[MACE-MPA-0 (machine-learned potential)] tetragonal FeMgNNi2 [P4/mmm]: volume of the conventional unit cell = 56.73 Å³, number of formula units Z = 1
[r2SCAN meta-GGA] tetragonal O2Pu2Te [I4/mmm]: volume of the unit cell = 203.2 Å³, number of atoms in the cell = 10, volume per atom = 20.32 Å³
[DFT (PBEsol)] trigonal Ge2SnTe3 [P3m1]: volume of the unit cell (Z = 1) = 166.1 Å³
[r2SCAN meta-GGA] tetragonal Ba5Ga2O5Pt2 [I4/mmm]: volume of the unit cell = 567.6 Å³, number of formula units Z = 2
[r2SCAN+rVV10] tetragonal AlBNb4 [P4/mcc]: unit cell volume = 185.4 Å³, number of atoms in the cell = 12
[r2SCAN+rVV10] tetragonal Br5CoCs3 [I4/mcm]: cell volume V = 1351 Å³, number of atoms in the cell = 36
[LAK] alunite (Al3H6KO14S2): unit cell volume (hexagonal axes) = 730.1 Å³, number of formula units Z = 3
[r2SCAN+U] monoclinic Al2Ba2CoF14Mn [C2/c]: volume of the unit cell = 1014 Å³, number of atoms in the cell = 80
[AM05] tetragonal Cu3Te2 [P4mm]: cell volume (5 atoms) = 94.35 Å³
[r2SCANh] Zn7MnIn16O32 [P-43m]: conventional cell volume (Z = 1) = 708.4 Å³, volume per atom = 12.65 Å³
[PET-MAD-S 1.6 (machine-learned potential)] tetragonal As5B2Ga2In [I-4m2]: unit cell volume = 395.3 Å³, number of formula units Z = 2, volume per atom = 19.77 Å³
[DFT (PBEsol)] tetragonal EuLaPo2 [P4/mmm] (remark: doubtful): cell volume V = 140.0 Å³, number of atoms in the cell = 4
[r2SCAN meta-GGA] orthorhombic Nb2SbTe6Ti [Fmm2]: cell volume = 1939 Å³, number of formula units Z = 8
[r2SCAN meta-GGA] orthorhombic GdO3Sc [Pnma]: volume of the unit cell (Z = 4) = 250.2 Å³
[MACE-MPA-0 (machine-learned potential)] orthorhombic Ga3PtRu2 [Cmmm]: conventional cell volume (Z = 2) = 170.2 Å³
[r2SCAN meta-GGA] CaGa [R-3m]: unit cell volume (hexagonal axes) = 353.8 Å³, number of atoms in the cell = 12
[r2SCAN meta-GGA] tetragonal CrZr4 [I4/m]: unit cell volume = 217.1 Å³, number of atoms in the cell = 10, volume per atom = 21.71 Å³
[r2SCAN+rVV10] tetragonal B2Mg [I41/amd]: volume of the conventional unit cell (Z = 4) = 111.7 Å³
[r2SCAN+rVV10] orthorhombic BiNO4 [Aem2]: volume of the unit cell = 313.2 Å³, number of formula units Z = 4
[rMS-RPBEl] orthorhombic PdY [Cmcm]: volume of the conventional unit cell = 180.7 Å³, number of formula units Z = 4
[HSE06 hybrid DFT] rhombohedral Cr3NiO6 [R3]: unit cell volume (hexagonal axes, Z = 3) = 286.5 Å³, volume per atom = 9.550 Å³
[r2SCAN meta-GGA] cubic TeTi3 [Fm-3m]: cell volume V = 281.4 Å³, number of formula units Z = 4
[PBE+U] Ba3MnNbO7 [Aea2]: unit cell volume = 736.8 Å³, number of formula units Z = 4
[PBE0] defect chalcopyrite CdIn2Te4: volume of the conventional unit cell (14 atoms) = 508.2 Å³